Computed values

[optB88-vdW] B27 iron monoboride: heat of formation = -0.3 eV atom⁻¹ [experimental value: formation enthalpy -71.13 kJ/mol (298 K)]
[HSE] diamond cubic silicon, Zn(Si)-Al(Si) complex: association energy (Al(Si)⁻¹ + Zn(Si)⁺¹ -> (Al(Si)–Zn(Si))⁰, positive means attraction) = 1.13 eV, association energy (Al(Si)⁻¹ + Zn(Si)⁰ -> (Al(Si)–Zn(Si))⁻¹, positive means attraction) = 0.92 eV
[GGA-PBEsol] ZnBe2SSe2 (Cmc21): static dielectric constant κ = 8
[PET-OMAD-S+D3(BJ) (machine-learned potential)] Sb2STe2 (P2/m), atomically thin sheet, layer count 1: cleavage energy E_cl = 0.7 J m-2
[r²SCAN] Sm2O2S (P-3m1): samarium 5d occupation number per atom = 1.4, Sm 5d-band center vs. VBM (occupied states) = -2.67 eV, oxygen 2p occupation number per atom = 4.9, O 2p-band center vs. VBM (occupied states) = -2.37 eV, sulfur 3p occupation number per atom = 4.8, S 3p-band center vs. VBM (occupied states) = -1.33 eV
[HSE] BiTa3O9 (P21/m): calculated bandgap = 4.3 eV
[r²SCAN, against HSE06's band edges] silver thioarsenate (Pmn21), F(i) defect: acceptor ionization energy = 0.49 eV, min(E_T − E_V, E_C − E_T) for the deepest defect level = 0.49 eV
[r²SCAN+rVV10] NbH10C4OS2Cl3 (P1): electron effective mass m_n* (density of states) = 14 m₀, effective DOS N_c (T = 300 K) = 1.3e+21 cm⁻³, E_CB2 − E_CB1 = 1.32 eV, m_h* = 8.6 m₀, hole density-of-states effective mass = 8.8 m₀, effective density of states in the valence band at 300 K = 6.5e+20 cm⁻³
[r²SCAN] Hf4InGe7 (I-4m2): free-carrier plasma energy without interband screening = 2.92 eV, minimum principal-axis bare plasma energy ħω_p,min = 1.89 eV, lowest plasmon excitation energy = 17.81 eV, percentage of solar radiation absorbed by an opaque slab = 41 %, visible light transmittance of a 10 nm film = 15 %, width of the photon-energy range with hyperbolic dispersion = 0.00 eV
[rVV10] Pt3SeS3Te2 (P3m1): lowest ω_opt(Γ) (< 0 if imaginary) = 30.05 cm⁻¹
[r²SCAN] SrCaCu2O4 (I4/mmm): incompressibility = 130 GPa
[HSE] MgCuAgF6 (P-31c): calculated bandgap = 1.2 eV
[r²SCAN] Pd6YP4 (P-6m2): absorptive part of the interband relative permittivity at 0.5 eV = 74, absorptive part of the interband relative permittivity at 0.75 eV = 47, absorptive part of the interband relative permittivity at 1 eV = 42, absorptive part of the interband relative permittivity at 1.25 eV = 28, absorptive part of the interband relative permittivity at 1.5 eV = 18, absorptive part of the interband relative permittivity at 2 eV = 13
[r²SCAN] YHfZr2P4 (P2/m): reflectance at 450 nm = 36 %, reflectance at 550 nm = 33 %, reflectance at 633 nm = 35 %, reflectance at 650 nm = 36 %
[r²SCAN] Sr2CmNbO6 (P21/c): electron effective mass m_n* (density of states) = 1.1 m₀, effective DOS N_c (T = 300 K) = 2.9e+19 cm⁻³, E(next same-spin CB) − E(lowest CB) = 0.08 eV, m_h* = 9.9 m₀, hole density-of-states effective mass = 8.0 m₀, effective density of states in the valence band at 300 K = 5.6e+20 cm⁻³
[HSE06 with spin–orbit coupling] PbPdO2 (Imma), holes: 600 K Seebeck coefficient when doped to 1e+18 carriers per cubic centimeter = 468 uV/K, 600 K Seebeck coefficient when doped to 1e+19 carriers per cubic centimeter = 273 uV/K, 600 K Seebeck coefficient when doped to 1e+20 carriers per cubic centimeter = 109 uV/K
[r²SCAN] tristrontium tungstate (R-3), temp. 600 K: lattice thermal conductivity along the a axis = 2.9 W/m·K, κ_L,b = 2.9 W/m·K, κ_lat (c axis) = 2.5 W/m·K
[r²SCAN] Ni2PdHfGe2 (P4mm): DOS near E_F (about ±0.2 eV) = 0.970 states/eV per atom, isotropically averaged Drude plasma energy = 3.522 eV, unscreened plasma energy in the basal plane = 3.837 eV, ⟨ρλ⟩ (orientational average) = 11.36 10⁻¹⁶ Ω m², in-plane ρλ product = 9.822 10⁻¹⁶ Ω m², c-axis resistivity scaling figure of merit (ρ_0λ) = 16.54 10⁻¹⁶ Ω m²
[r²SCAN] PdVS2 (R-3m): absorptive part of the interband relative permittivity at 0.5 eV = 55, absorptive part of the interband relative permittivity at 0.75 eV = 41, absorptive part of the interband relative permittivity at 1 eV = 30, absorptive part of the interband relative permittivity at 1.25 eV = 19, absorptive part of the interband relative permittivity at 1.5 eV = 15, absorptive part of the interband relative permittivity at 2 eV = 14
[r²SCAN] RhSrF6 (Fm-3m): hull distance = 53 meV atom⁻¹, E_coh = 4.23 eV atom⁻¹, crystallographic density D_x = 3.15 g cm⁻³
[r²SCAN with HSE06 band edges] zirconium fluoride (P21/c), Va(F) defect, 4e site (0.14, 0.66, 0.52): E_ZPL (hole capture, initial charge 0) = 6.98 eV
[HSE] fluorite neptunium(IV) oxide, (110) face, 7.5 Å thick layer (remark: doubtful: it includes the strain energy of another functional's geometry): surface energy σ = 1.3 J m-2
[r²SCAN+rVV10] ordered Ba0.2Sr0.8S (Immm): elastic tensor component C11 = 94.2 GPa, elastic tensor component C12 = 18.0 GPa, elastic tensor component C13 = 44.4 GPa, elastic tensor component C22 = 120 GPa, elastic tensor component C23 = 18.4 GPa, elastic tensor component C33 = 95.3 GPa
[r²SCAN with HSE06 band edges] MgSrP3O2N5 (P21/c), Al(Mg) defect, at the defect's most favorable μ limit (remark: further charges may be stable): formation energy (E_F = E_g/2) = 1.09 eV